Ga on Zn's site next to Mg on Zn's site in wurtzite ZnO (P63mc) was studied in r2SCAN meta-GGA, where its lowest energy found relative to the nearest-neighbour configuration for defects 4.56 Å apart in charge state +1 equals -0.02 eV. Ta on W's site next to a vacancy of S in 2H-WS2 (P63/mmc) was studied in r2SCAN meta-GGA, where its lowest energy found relative to the nearest-neighbour configuration for defects 3.96 Å apart in charge state -1 equals 0.01 eV, its lowest energy found relative to the nearest-neighbour configuration for defects 4.6 Å apart in charge state -1 equals 0.06 eV and its lowest energy found relative to the nearest-neighbour configuration for defects 5.06 Å apart in charge state -1 equals 0.03 eV. Within r2SCAN meta-GGA, the complex formed by a substitutional In impurity at the Ga site and a substitutional Sc impurity at the Ga site in gallium nitride (GaN) is found to have a lowest energy found relative to the nearest-neighbour configuration for defects 4.5 Å apart in charge state 0 of 0.00 eV. The complex formed by a substitutional Te impurity at the P site and a substitutional Te impurity at the P site in gallium phosphide (GaP) was studied in r2SCAN meta-GGA, where its lowest energy found relative to the nearest-neighbour configuration for defects 5.45 Å apart in charge state +2 equals -0.09 eV. The complex formed by a substitutional Al impurity at the Si site and a substitutional Ge impurity at the Si site in 4H-CSi (P6$_{3}$mc, hexagonal) was studied in r2SCAN meta-GGA, where its lowest energy found relative to the nearest-neighbour configuration for defects 4.36 Å apart in charge state -1 equals -0.06 eV. Within r2SCAN meta-GGA, the complex formed by a substitutional Ge impurity at the Al site and a missing Al atom in aluminum nitride (AlN) is found to have a lowest energy found relative to the nearest-neighbour configuration for defects 4.37 Å apart in charge state -2 of 0.47 eV.